DFT (PBEsol) run on ordered Sn0.125Si0.375Ge0.5 (space group P3m1) finished: volume of the unit cell (8 atoms) = 185.0 Å³
DFT-LDA run on Ba2PbSrO4 (space group P4/mmm) finished: volume of the unit cell (8 atoms) = 147.3 Å³
r2SCAN meta-GGA run on O8Ru3 (space group P2_1/c) finished: volume of the unit cell (22 atoms) = 255.4 Å³
r2SCAN meta-GGA run on CsBiF6 (cesium hexafluorobismuthate) (space group R-3) finished: volume of the unit cell (hexagonal axes) = 448.6 Å³, number of atoms in the cell = 24, volume per atom = 18.69 Å³